Computed values

Formula & Space group & Method & Result \\
\hline
AlMn$_{2}$Y & Pmc2$_{1}$ & r2SCAN & ω$_{p}$ 1.38 eV; square root of the mean-square Fermi velocity 2.24 ×10⁵ m/s; ρ·λ 61.0 ×10⁻¹⁶ Ω m²; plasma frequency along the direction where it is lowest 0.58 eV; ħω_p (max) 1.72 eV; resistivity scaling figure of merit ρλ for the best axis 39.2 ×10⁻¹⁶ Ω m² \\
W$_{3}$O$_{13}$P$_{2}$ & P2$_{1}$/m & r2SCAN+U & ω$_{p}$ 1.35 eV; square root of the mean-square Fermi velocity 6.75 ×10⁵ m/s; ρ·λ 182 ×10⁻¹⁶ Ω m²; plasma frequency along the direction where it is lowest 0.02 eV; ħω_p (max) 2.34 eV; resistivity scaling figure of merit ρλ for the best axis 60.6 ×10⁻¹⁶ Ω m² \\
Sr7Au3 & P63mc & r2SCAN & ω$_{p}$ 1.84 eV; square root of the mean-square Fermi velocity 2.61 ×10⁵ m/s; ρ·λ 40.5 ×10⁻¹⁶ Ω m²; plasma frequency along the direction where it is lowest 1.82 eV; ħω_p (max) 1.89 eV; resistivity scaling figure of merit ρλ for the best axis 37.4 ×10⁻¹⁶ Ω m² \\
AlAgLa & C2/m & r2SCAN & ω$_{p}$ 3.27 eV; square root of the mean-square Fermi velocity 3.89 ×10⁵ m/s; ρ·λ 19.3 ×10⁻¹⁶ Ω m²; plasma frequency along the direction where it is lowest 2.56 eV; ħω_p (max) 3.70 eV; resistivity scaling figure of merit ρλ for the best axis 14.8 ×10⁻¹⁶ Ω m² \\
Sn$_{3}$In$_{3}$Au$_{4}$ & P3m1 & r2SCAN & ω$_{p}$ 5.47 eV; square root of the mean-square Fermi velocity 8.96 ×10⁵ m/s; ρ·λ 15.7 ×10⁻¹⁶ Ω m²; plasma frequency along the direction where it is lowest 4.30 eV; ħω_p (max) 5.98 eV; resistivity scaling figure of merit ρλ for the best axis 13.1 ×10⁻¹⁶ Ω m² \\
Ga$_{2}$Ag$_{7}$Mg$_{3}$ & I4/mmm & r2SCAN & ω$_{p}$ 7.20 eV; square root of the mean-square Fermi velocity 11.6 ×10⁵ m/s; ρ·λ 11.3 ×10⁻¹⁶ Ω m²; plasma frequency along the direction where it is lowest 7.16 eV; ħω_p (max) 7.26 eV; resistivity scaling figure of merit ρλ for the best axis 11.2 ×10⁻¹⁶ Ω m² \\
Cr$_{3}$NiMg$_{2}$S$_{8}$ & R$\bar{3}$m & r2SCAN & ω$_{p}$ 0.98 eV; square root of the mean-square Fermi velocity 2.10 ×10⁵ m/s; ρ·λ 118 ×10⁻¹⁶ Ω m²; plasma frequency along the direction where it is lowest 0.83 eV; ħω_p (max) 1.21 eV; resistivity scaling figure of merit ρλ for the best axis 78.1 ×10⁻¹⁶ Ω m² \\
SnVSb & Fmmm & r2SCAN & ω$_{p}$ 2.51 eV; square root of the mean-square Fermi velocity 3.77 ×10⁵ m/s; ρ·λ 32.0 ×10⁻¹⁶ Ω m²; plasma frequency along the direction where it is lowest 2.09 eV; ħω_p (max) 2.80 eV; resistivity scaling figure of merit ρλ for the best axis 26.9 ×10⁻¹⁶ Ω m² \\
YSc3 & Pmmn & r2SCAN & ω$_{p}$ 2.64 eV; square root of the mean-square Fermi velocity 2.91 ×10⁵ m/s; ρ·λ 21.6 ×10⁻¹⁶ Ω m²; plasma frequency along the direction where it is lowest 2.14 eV; ħω_p (max) 3.31 eV; resistivity scaling figure of merit ρλ for the best axis 13.8 ×10⁻¹⁶ Ω m² \\
Ga$_{3}$Zn$_{4}$Y & P4/mmm & r2SCAN & ω$_{p}$ 5.73 eV; square root of the mean-square Fermi velocity 10.2 ×10⁵ m/s; ρ·λ 16.0 ×10⁻¹⁶ Ω m²; plasma frequency along the direction where it is lowest 4.50 eV; ħω_p (max) 6.25 eV; resistivity scaling figure of merit ρλ for the best axis 13.7 ×10⁻¹⁶ Ω m² \\
Zn$_{2}$AgLa$_{3}$ & P4/mmm & r2SCAN & ω$_{p}$ 3.70 eV; square root of the mean-square Fermi velocity 3.93 ×10⁵ m/s; ρ·λ 16.5 ×10⁻¹⁶ Ω m²; plasma frequency along the direction where it is lowest 3.09 eV; ħω_p (max) 3.97 eV; resistivity scaling figure of merit ρλ for the best axis 15.0 ×10⁻¹⁶ Ω m² \\
Sr2AgAl7 & P-4m2 & r2SCAN & ω$_{p}$ 3.94 eV; square root of the mean-square Fermi velocity 7.12 ×10⁵ m/s; ρ·λ 24.0 ×10⁻¹⁶ Ω m²; plasma frequency along the direction where it is lowest 1.72 eV; ħω_p (max) 4.67 eV; resistivity scaling figure of merit ρλ for the best axis 17.6 ×10⁻¹⁶ Ω m² \\
Fe$_{5}$Ge$_{3}$ & C2/c & r2SCAN & ω$_{p}$ 3.59 eV; square root of the mean-square Fermi velocity 3.63 ×10⁵ m/s; ρ·λ 17.9 ×10⁻¹⁶ Ω m²; plasma frequency along the direction where it is lowest 3.32 eV; ħω_p (max) 3.79 eV; resistivity scaling figure of merit ρλ for the best axis 16.4 ×10⁻¹⁶ Ω m² \\
LiMn3S6 & C2/m & r2SCAN & ω$_{p}$ 0.25 eV; square root of the mean-square Fermi velocity 1.42 ×10⁵ m/s; plasma frequency along the direction where it is lowest 0.22 eV; ħω_p (max) 0.30 eV; resistivity scaling figure of merit ρλ for the best axis 877 ×10⁻¹⁶ Ω m²; spin polarisation of the current 100 % \\
LaY2Ni2 & C2/c & r2SCAN & ω$_{p}$ 2.38 eV; square root of the mean-square Fermi velocity 2.63 ×10⁵ m/s; ρ·λ 24.4 ×10⁻¹⁶ Ω m²; plasma frequency along the direction where it is lowest 2.05 eV; ħω_p (max) 2.86 eV; resistivity scaling figure of merit ρλ for the best axis 19.0 ×10⁻¹⁶ Ω m² \\
AlZn$_{4}$Cu$_{3}$Ca$_{2}$ & P$\bar{4}$m2 & r2SCAN & ω$_{p}$ 5.89 eV; square root of the mean-square Fermi velocity 6.98 ×10⁵ m/s; ρ·λ 10.7 ×10⁻¹⁶ Ω m²; plasma frequency along the direction where it is lowest 4.63 eV; ħω_p (max) 6.43 eV; resistivity scaling figure of merit ρλ for the best axis 8.99 ×10⁻¹⁶ Ω m² \\
Ru$_{5}$Ti$_{3}$P$_{4}$ & Pm & r2SCAN & ω$_{p}$ 1.62 eV; square root of the mean-square Fermi velocity 1.59 ×10⁵ m/s; ρ·λ 32.1 ×10⁻¹⁶ Ω m²; plasma frequency along the direction where it is lowest 0.85 eV; ħω_p (max) 2.31 eV; resistivity scaling figure of merit ρλ for the best axis 16.6 ×10⁻¹⁶ Ω m² \\
Pd4InAl3 & R3 & r2SCAN & ω$_{p}$ 4.42 eV; square root of the mean-square Fermi velocity 6.50 ×10⁵ m/s; ρ·λ 17.2 ×10⁻¹⁶ Ω m² \\
ZnAuLa$_{6}$ & I4/mmm & r2SCAN & ω$_{p}$ 3.00 eV; square root of the mean-square Fermi velocity 3.71 ×10⁵ m/s; ρ·λ 21.8 ×10⁻¹⁶ Ω m²; plasma frequency along the direction where it is lowest 1.01 eV; ħω_p (max) 3.60 eV; resistivity scaling figure of merit ρλ for the best axis 15.3 ×10⁻¹⁶ Ω m² \\
Pt$_{3}$La$_{2}$GeSi$_{4}$ & P$\bar{4}$m2 & r2SCAN & ω$_{p}$ 3.85 eV; square root of the mean-square Fermi velocity 5.67 ×10⁵ m/s; ρ·λ 20.3 ×10⁻¹⁶ Ω m²; plasma frequency along the direction where it is lowest 2.53 eV; ħω_p (max) 4.37 eV; resistivity scaling figure of merit ρλ for the best axis 16.5 ×10⁻¹⁶ Ω m² \\
Ag$_{2}$Ca$_{8}$Si & Cm & r2SCAN & ω$_{p}$ 1.57 eV; square root of the mean-square Fermi velocity 2.21 ×10⁵ m/s; ρ·λ 49.0 ×10⁻¹⁶ Ω m²; plasma frequency along the direction where it is lowest 1.27 eV; ħω_p (max) 1.72 eV; resistivity scaling figure of merit ρλ for the best axis 41.4 ×10⁻¹⁶ Ω m² \\
Ag$_{2}$Pt$_{3}$Pd$_{3}$ & C2/m & r2SCAN & ω$_{p}$ 4.11 eV; square root of the mean-square Fermi velocity 2.86 ×10⁵ m/s; ρ·λ 10.1 ×10⁻¹⁶ Ω m²; plasma frequency along the direction where it is lowest 3.80 eV; ħω_p (max) 4.57 eV; resistivity scaling figure of merit ρλ for the best axis 8.67 ×10⁻¹⁶ Ω m² \\
InCu$_{6}$Ge & P$\bar{6}$m2 & r2SCAN & ω$_{p}$ 7.32 eV; square root of the mean-square Fermi velocity 9.52 ×10⁵ m/s; ρ·λ 9.15 ×10⁻¹⁶ Ω m²; plasma frequency along the direction where it is lowest 7.16 eV; ħω_p (max) 7.64 eV; resistivity scaling figure of merit ρλ for the best axis 8.55 ×10⁻¹⁶ Ω m² \\
Zr$_{4}$C$_{2}$SbSe & P$\bar{6}$m2 & r2SCAN & ω$_{p}$ 3.79 eV; square root of the mean-square Fermi velocity 5.05 ×10⁵ m/s; ρ·λ 18.3 ×10⁻¹⁶ Ω m²; plasma frequency along the direction where it is lowest 2.27 eV; ħω_p (max) 4.36 eV; resistivity scaling figure of merit ρλ for the best axis 13.6 ×10⁻¹⁶ Ω m² \\